First-principles data

We ran r2SCAN on YSc5Zn6 (Immm, orthorhombic) and found that its bulk resistivity times mean free path along the axis where the product is largest is 16.4 ×10⁻¹⁶ Ω m².
When Ca3SbBrCl2 (P4/mmm, tetragonal) is calculated with revTPSS, the average volume per atom is 31.1 Å^3/atom.
We ran MVS on Ca3Zn (Cmcm, orthorhombic) and found that its electronic density of states near the Fermi level (within about 0.4 eV) is 0.850 states/eV per atom.
When Mg_{Y} in YCuW2O8 (P-1, triclinic) is calculated with r2SCAN with HSE06 band edges (remark: further charges may be stable), the number of unpaired electrons (q = 0) is 1 and the number of unpaired electrons (q = -1) is 0.00.
When Mn5Si3O12 (I41/a, tetragonal) is calculated with r2SCAN+U, the crystallographic density D_x is 4.41 g/cm³ and the formation energy with respect to competing phases is 40 meV/atom.
When La2CuAlSe5 (Cmc21, orthorhombic) is calculated with r2SCAN, the electron effective mass along the a axis is 0.50 m₀, the conduction-band effective mass along c is 1.2 m₀ and the electron effective mass along [010] is 2.2 m₀.
We ran r2SCAN on SrIrGeSi2 (I4mm, tetragonal) and found that its Bader partial charge averaged over Sr sites is 1.37 e, its Bader partial charge averaged over Ir sites is -1.99 e, its Bader partial charge averaged over Ge sites is -0.43 e and its Bader partial charge averaged over Si sites is 0.52 e.
We ran r2SCAN+rVV10 on NbAu2 (10-10) (P6/mmm) deposited on Te (10-10) (P3121) and found that its shortest nearest-neighbour distance across the interface is 2.67 angstrom and its interface dipole is -0.42 eV.
We ran r2SCAN+rVV10 on NaMgScCl6 (P-31c, trigonal) and found that its chlorine electric field gradient (V_zz) is -5.95 ×10²¹ V/m², its Cl quadrupolar asymmetry parameter η_Q is 0.31, its magnitude of the Cl quadrupole coupling constant is 11.8 MHz and its highest Cl NQR frequency is 5.97 MHz.
When Zn3SiGe2C3S3 (P31m) (P31m order with 33% unlike pairs) is calculated with rSCAN (remark: doubtful: it includes the strain energy of another functional's geometry), the heat of formation is -0.12 eV/atom.
We ran r2SCAN on Li2PtGa (F-43m, cubic) and found that its Li phonon band center is 360 1/cm, its Pt phonon band center is 87 1/cm and its Ga phonon band center is 149 1/cm.
We ran DD-RSH-CAM on N on S's site in K2Au2SnS4 (P-1) (site 2i at 0.28 0.41 0.78) and found that its trap level E_t − E_v (+/0) is 0.24 eV, its trap depth E_c − E_t (+/0) is 3.22 eV, its trap level E_t − E_v (0/−) is 2.32 eV and its trap depth E_c − E_t (0/−) is 1.14 eV.